Calculated properties

With r²SCAN+rVV10, we obtain for monoclinic Mo₄S₈I (P2/m, no. 10) a spin polarisation of the current, negative for the minority spin of 0.0 %, a root-mean-square Fermi velocity of 6.00 10⁵ m/s, a lowest plasma frequency of any direction of 0.93 eV, a resistivity times mean free path of 78.9 10⁻¹⁶ Ω m², a resistivity times mean free path, along the best axis of 39.1 10⁻¹⁶ Ω m² and a resistivity times mean free path, along the worst axis of 193.0 10⁻¹⁶ Ω m². Calculations on NaAsS2 (Pm) with DD-RSH-CAM with spin-orbit coupling yield a computed excess of the least direct gap over the band gap by DD-RSH-CAM of 0.00 eV. With DFT-PBEsol, we obtain for tetragonal YbNiPF (P4/nmm, no. 129) a PBEsol gap of the bands other than f, at the valence in the Hubbard-I limit of 0.0 eV. With r²SCAN+rVV10, we obtain for orthorhombic CsMnO₂ (Cmcm, no. 63) a density of 4.22 g/cm³, an energy above competing phases of 55 meV/atom and a cohesive energy of 4.43 eV/atom. Calculations on orthorhombic CeOsSi₂ (Cmcm, no. 63) with DFT-PBE yield a density of 8.61 g/cm³, an energy above competing phases of 96 meV/atom, a cohesive energy of 6.10 eV/atom and a states at Fermi level of 1.25 per eV per atom. Calculations on monoclinic Bi₂ClF₅ (Cm, no. 8) with vdW-DF-cx yield a formation energy of -2.21 eV/atom. With PBE+U, we obtain for orthorhombic BaCrF₅ (P2₁2₁2₁, no. 19) a volume of 15.2 Å³/atom. With DFT-PBEsol, we obtain for TiNi2Pt (Fm-3m) (remark: without LO-TO splitting) a highest zone-center phonon of 209 cm-1. With r²SCAN+D4, we obtain for monoclinic Hg₅O₄I₂ (C2/m, no. 12) a volume of 25.2 Å³/atom. With r²SCAN+rVV10, we obtain for rhombohedral Rh(HF₂)₃ (R3̄, no. 148) a density of 3.45 g/cm³, an energy above competing phases of 49 meV/atom and a cohesive energy of 3.51 eV/atom. With DD-r²SCANH with spin-orbit coupling, we obtain for Ca2Ge (Fm-3m) a computed band gap of 1.21 eV. Calculations on La2AlF9 (Pc) with a learned potential, on a structure that the potential relaxed and DFT didn't yield a volume by a learned potential, on a structure that it relaxed and DFT didn't of 14.06 Å³ per atom, a formation energy by a learned potential, on a structure that it relaxed and DFT didn't of -4.214 eV per atom and an energy above rivals by a learned potential, on a structure that it relaxed and DFT didn't of 93 meV per atom. With PET-OMAD-S (machine-learned potential), we obtain for tetragonal ordered Ge₀.₃₇₅Si₀.₆₂₅ (P4̄m2, no. 115) a bulk modulus of 80 GPa. With DFT (r2SCAN), we obtain for MgIr4Al3 (Im-3m) a formation energy of -0.94 eV/atom. With DFT (LDA), we obtain for cubic CoOs₃Al₄ (Im3̄m, no. 229) a volume of 12.7 Å³/atom. With DFT (r2SCAN), we obtain for Heusler Ru₂TiSn (Fm3̄m, no. 225) a density of 10.02 g/cm³ and a cohesive energy of 5.78 eV/atom.